First-principles data

TiCu2Ge (space group P4/mmm)
functional: HSEsol
wavenumber of the lowest-lying optical phonon at the Brillouin zone centre (negative if imaginary): 107.3 cm-1

CuMg4O5 (10-4) surface (space group #5)
functional: r2SCAN+U
surface energy: 1.1 J/m²

Nb3WS8 (space group #166)
functional: GFN1-xTB (tight binding)
DOS within ~0.4 eV of E_F: 0.778 states/eV per atom
elastic tensor component C11: 95.86 GPa
elastic tensor component C12: 13.21 GPa
elastic tensor component C13: 18.10 GPa
elastic tensor component C33: 119.5 GPa
elastic tensor component C44: -9.22 GPa

ZrFe2OsB2 (space group #65)
functional: WC
total magnetic moment per atom: 0.4 μB per atom

Mg6SnO8 (space group #225), Co at the Sn position (Co_Sn)
functional: HSE06 hybrid DFT
remark: further charges may be stable; The perfect crystal gains by a distortion that a defect or a carrier set off in another calculation, so it is probably unstable at 0 K, and these numbers are for the undistorted form
charge-state transition level (+/0) referenced to the VBM: 0.33 eV
charge-state transition level (+/0) under the CBM: 5.25 eV
charge-state transition level (0/-) referenced to the VBM: 2.13 eV
charge-state transition level (0/-) under the CBM: 3.44 eV
charge-state transition level (-/2-) referenced to the VBM: 4.58 eV
charge-state transition level (-/2-) under the CBM: 0.99 eV

Ni3Sn4(100)/GaP(110) interface
functional: r2SCAN+rVV10 with HSE06 band edges
remark: this method failed a lab check: a barrier's change between two metals on one substrate
electron Schottky barrier: 1.49 eV
hole Schottky barrier: 0.72 eV

NbPd6Au5 (space group #65)
functional: r2SCAN meta-GGA
perceptual lightness L*: 85
CIELAB red-green coordinate a*: 0.00
b* coordinate in CIELAB colour space: 4
CIELAB chroma: 4

RbVSe2 (space group #70)
functional: r2SCAN+rVV10
density-of-states mass of conduction electrons: 8.0 mₑ
conduction band effective density of states N_c at 300 K: 5.7e+20 per cm³
E(next same-spin CB) − E(lowest CB): 0.00 eV
effective hole mass: 3.9 mₑ
m*_DOS,h: 5.9 mₑ
effective density of states for holes at T = 300 K: 3.6e+20 per cm³